Simulation summary

Task: estimate the DFT (PBEsol) result for Be₂GeTiP₄ [#82] (remark: doubtful).
Answer: directionally averaged hole effective mass (harmonic mean) 1.659 m0

Q: What does DFT (r2SCAN) give for VZnSn<sub>4</sub> [P4/mcc, No. 124] (remark: elastically unstable)?
A: The calculated density is 7.50 g/cm^3.

Q: What does MACE-MPA-0 (machine-learned potential) give for Nb<sub>4</sub>B<sub>2</sub>SnTe [P-6m2, No. 187] (-2.4% uniaxial deformation along [11-20])?
A: The elastic strain energy is 5.767 meV atom⁻¹ and the uniaxial stress (+ tensile, − compressive) is -4.766 GPa.

Q: What does r²SCAN+D3(BJ) give for ordered InSe<sub>0.75</sub>S<sub>0.25</sub> [R3m, No. 160] (-1% uniaxial deformation along [11-20])?
A: The cell volume per atom is 28.6 Å³ per atom.

Task: estimate the DFT (r2SCAN) result for TaFeNiIr [Pmmm].
Answer: absorption cross section per unit volume of a small sphere in water from 400 to 700 nm 7.4 μm²/μm³ and absorption cross section per unit volume of a small sphere in water from 700 to 1350 nm 3.0 μm²/μm³

Q: What does MN12-SX give for zirconium trisulphide (ZrS<sub>3</sub>) [Cmcm, No. 63] (+0.5% uniaxial deformation along [001])?
A: The calculated band gap is 2.05 eV.
As measured, unstrained ZrS3 (ZrSe3 type, P21/m) has an optical gap of 2.2 eV (optical absorption).

Task: estimate the r²SCAN+rVV10 result for Sr<sub>19</sub>In<sub>8</sub>N<sub>7</sub> [Fm-3m, No. 225] (remark: metallic, and in good metals electrons carry most of the heat).
Answer: B/G 1.55, longitudinal wave velocity 4.05 km/s, transverse sound velocity 2.38 km/s, Debye sound velocity v<sub>D</sub> 2.64 km/s, T<sub>D</sub> 260 K and minimal lattice thermal conductivity (k<sub>min</sub>) 0.54 W/mK

Q: What does hybrid DFT (HSE06) give for NaI<sub>3</sub>O<sub>8</sub> [P-4, No. 81]?
A: The calculated band gap is 4.65 eV.

Q: What does HSE06+SOC give for electrons in the conduction band of hafnium(IV) sulfide (HfS<sub>2</sub>) [R-3m, No. 166]?
A: The maximum PF/τ at 300 K is 18 ×10¹⁰ W/(m K² s), the maximum PF/τ at 600 K is 45 ×10¹⁰ W/(m K² s) and the maximum PF/τ at 900 K is 83 ×10¹⁰ W/(m K² s).

Q: What does r²SCAN+D3(BJ) give for a neutral Te-on-Hf antisite (3-fold site) in Hf3S4Te2 [P-3m1] (36-atom cell)?
A: The average displacement of first-nearest-neighbor atoms away from the defect site is 0.073 Å and the greatest distance moved by any host atom is 0.180 Å.

Q: What does DFT (r2SCAN) give for HfAl3Si [I-4m2]?
A: The cell volume per atom is 16.9 Å³ per atom.

Q: What does DFT (r2SCAN) give for KTbO<sub>2</sub> [R-3m, No. 166]?
A: The splitting of the top two valence bands is 0.00 eV.